DFT results

When Ruddlesden-Popper CoSr2O4 is calculated with r2SCAN+U, the log moment slope with log volume is 0.18 and the hydrostatic bulk modulus is 118 GPa.
We ran r2SCAN on V2CoRh3 (Cmmm) and found that its log moment slope with log volume is 2.82 and its hydrostatic bulk modulus is 223 GPa.
When Al2AgIr2NiTi2 (P-4m2) is calculated with r2SCAN, the log moment slope with log volume is 0.83 and the hydrostatic bulk modulus is 195 GPa.
We ran r2SCAN on Ni3Fe (Pmmn) and found that its log moment slope with log volume is 0.59.
When CaMn3O13P3 (P21/m) is calculated with r2SCAN+U, the log moment slope with log volume is 0.05 and the hydrostatic bulk modulus is 71.4 GPa.
When Cr2MnCuO6 (R3) is calculated with r2SCAN+U, the log moment slope with log volume is 0.46.
When IrCo2 (Cm) is calculated with r2SCAN, the log moment slope with log volume is 0.73 and the hydrostatic bulk modulus is 260 GPa.
We ran r2SCAN on V2In (I4/mmm) and found that its log moment slope with log volume is 5.88 and its hydrostatic bulk modulus is 84.8 GPa.
When Sn3Ni12Fe (P4/mmm) is calculated with r2SCAN, the log moment slope with log volume is 0.61 and the hydrostatic bulk modulus is 190 GPa.
We ran r2SCAN on V4SnC2As (P-6m2) and found that its log moment slope with log volume is 8.40 and its hydrostatic bulk modulus is 168 GPa.
We ran r2SCAN on V4CAs2 (Pbam) and found that its log moment slope with log volume is 8.63 and its hydrostatic bulk modulus is 149 GPa.
We ran r2SCAN on BiAu5Mn (P4/mmm) and found that its log moment slope with log volume is 0.22 and its hydrostatic bulk modulus is 106 GPa.